Computed values

Task: estimate the r2SCAN+SOC result for rubidium magnesium bromide (RbMgBr$_{3}$) (#194).
Answer: spin splitting of the valence band 0.00 meV, linear spin-splitting coefficient for holes 0.00 eV Å, conduction-band spin splitting 0.00 meV and spin-splitting coefficient α$_{CB}$ 0.00 eV Å

Task: estimate the strained cells' stresses (r2SCAN+rVV10) result for SnS (Pnma).
Answer: input longitudinal modulus for the AMSET calculation 62 GPa

Q: What does HSE06 give for magnesium cadmium zinc oxide (Mg$_{6}$CdZnO$_{8}$) (#123)?
A: The computed band-gap energy is 2.95 eV.

Task: estimate the r2SCAN result for Ta3PdCu (I4mm).
Answer: enthalpy of formation -0.16 eV per atom